Task: estimate the r2SCAN with HSE06 band edges result for the hydrogen interstitial in orthorhombic rubidium platinocyanide (Imma, #74) (in the growth that favours it most).
Answer: defect formation energy at the valence band maximum (q = +1) -0.55 eV, defect formation energy at the valence band maximum (q = 0) 1.59 eV and defect formation energy at the valence band maximum (q = -1) 4.56 eV

Q: What does r2SCAN+rVV10 with HSE06 band edges give for nitrogen replacing tellurium in orthorhombic scandium sesquitelluride (Fddd, #70) (site 16e at 0.38 0.12 0.12, in the growth that favours it most)?
A: The defect formation energy at the valence band maximum (q = 0) is 1.77 eV and the defect formation energy at the valence band maximum (q = -1) is 1.78 eV.

Task: estimate the r2SCAN+rVV10 with HSE06 band edges result for I on Se's site in GaSe2 (P1) (site 1a at 0.4 0.49 0.43, in the growth that favours it most).
Answer: defect formation energy at the valence band maximum (q = +1) 1.08 eV, defect formation energy at the valence band maximum (q = 0) 1.70 eV and defect formation energy at the valence band maximum (q = -1) 2.85 eV

Q: What does r2SCAN+rVV10 with HSE06 band edges give for the lithium interstitial in orthorhombic chromic anhydride (Ama2, #40) (in equilibrium with the phases into which the crystal would decompose) (remark: further charges may be stable)?
A: The defect formation energy at the valence band maximum (q = +1) is -1.31 eV and the defect formation energy at the valence band maximum (q = 0) is 1.05 eV.